GGA-PBEsol predicts that orthorhombic KCuO$_2$ [Cmcm] has a softest optical mode frequency at q = 0 (negative if unstable) of 90.68 cm^-1, an average κ$_L$ at 300 K of 5.086 W/m·K and an average lattice thermal conductivity of the isotopically pure crystal at 300 K of 5.128 W/m·K. PET-MAD-S 1.6+D3(BJ) (machine-learned potential) gives CO2-III [Cmce] (+2.25% biaxial strain in the (010) plane, other dimensions held) a softest optical mode frequency at q = 0 (negative if unstable) of 50.85 cm^-1. DFT-LDA predicts that BaCaS2 [P63/mmc] has a softest optical mode frequency at q = 0 (negative if unstable) of 66.08 cm^-1. r²SCAN gives Ba4SiGeO4Se4 [Pm] a softest optical mode frequency at q = 0 (negative if unstable) of 45.24 cm^-1, a direction-averaged optical dielectric constant of 4.365 and a mean long-wavelength refractive index of 2.089. GGA-PBEsol gives Mg2TiGeO6 [C2/m] a softest optical mode frequency at q = 0 (negative if unstable) of -102.3 cm^-1, a direction-averaged optical dielectric constant of 4.869 and a mean long-wavelength refractive index of 2.207. MACE-MPA-0 (machine-learned potential) gives tetragonal Cu$_3$Ag [I4/mmm] a softest optical mode frequency at q = 0 (negative if unstable) of 110.8 cm^-1. PET-MAD-S 1.6 (machine-learned potential) gives rhombohedral SrNiBr$_6$ [R-3m] a softest optical mode frequency at q = 0 (negative if unstable) of -30.40 cm^-1. GGA-PBEsol predicts that hexagonal Ti$_2$InN [P6$_3$/mmc] has a softest optical mode frequency at q = 0 (negative if unstable) of 67.59 cm^-1. r²SCAN gives Ti6HfAl [P-6m2] a softest optical mode frequency at q = 0 (negative if unstable) of 82.34 cm^-1. r²SCAN predicts that orthorhombic CdZn$_4$Se$_4$Te [Imm2] (at 1 GPa) has a softest optical mode frequency at q = 0 (negative if unstable) of 34.76 cm^-1. GGA-PBEsol gives hexagonal SrPt$_2$Zn$_3$ [P6/mmm] a softest optical mode frequency at q = 0 (negative if unstable) of 86.29 cm^-1. r²SCAN predicts that In4AsP2Te [Cmmm] has a softest optical mode frequency at q = 0 (negative if unstable) of -29.81 cm^-1. MACE-MPA-0 (machine-learned potential) gives trigonal Ga$_3$NAs$_2$ [P3m1] a softest optical mode frequency at q = 0 (negative if unstable) of 55.74 cm^-1. GGA-PBEsol gives Mg5SSe4 [Immm] a softest optical mode frequency at q = 0 (negative if unstable) of 88.72 cm^-1, a direction-averaged optical dielectric constant of 6.449, an average κ$_L$ at 300 K of 6.244 W/m·K, an average lattice thermal conductivity of the isotopically pure crystal at 300 K of 6.348 W/m·K and a mean long-wavelength refractive index of 2.540. GGA-PBEsol predicts that cubic HfNbZn$_2$ [Fm-3m] has a softest optical mode frequency at q = 0 (negative if unstable) of 143.6 cm^-1. optPBE-vdW predicts that orthorhombic VPd [Pmma] has a softest optical mode frequency at q = 0 (negative if unstable) of 53.84 cm^-1. GGA-PBEsol predicts that monoclinic Zr$_6$Al$_3$CN$_2$ [C2/m] has a softest optical mode frequency at q = 0 (negative if unstable) of 125.0 cm^-1. HSE predicts that cubic MgY$_3$C [Pm-3m] (+1% [110] uniaxial strain) has a softest optical mode frequency at q = 0 (negative if unstable) of 109.4 cm^-1. HSE gives hexagonal Y$_3$NiAl$_5$ [P-62m] a softest optical mode frequency at q = 0 (negative if unstable) of 122.0 cm^-1. HSE predicts that tetragonal Zr$_2$Ir [I4/mcm] has a softest optical mode frequency at q = 0 (negative if unstable) of 87.17 cm^-1. PET-OMat-S (machine-learned potential) predicts that rhombohedral InGa$_4$PSb$_4$ [R3m] has a softest optical mode frequency at q = 0 (negative if unstable) of 28.89 cm^-1. r²SCAN predicts that orthorhombic Ca$_4$NAsTe [Cmcm] has a softest optical mode frequency at q = 0 (negative if unstable) of 45.26 cm^-1, an average κ$_L$ at 300 K of 1.828 W/m·K and an average lattice thermal conductivity of the isotopically pure crystal at 300 K of 1.840 W/m·K. Measurements on unstrained KBe2BO3F2 (R32) find a refractive index of 1.487 (at 400 nm, in the basal plane). GGA-PBEsol gives rhombohedral KBe$_2$BO$_3$F$_2$ [R32] (-2.25% equibiaxial strain in (10-10), other strain components zero) a softest optical mode frequency at q = 0 (negative if unstable) of 65.21 cm^-1, a direction-averaged optical dielectric constant of 2.255 and a mean long-wavelength refractive index of 1.502. r²SCAN gives BaSrLu2Se6 [Cm] (on the lattice of BaSrSc2Se6) a softest optical mode frequency at q = 0 (negative if unstable) of 50.27 cm^-1, a direction-averaged optical dielectric constant of 6.199 and a mean long-wavelength refractive index of 2.490.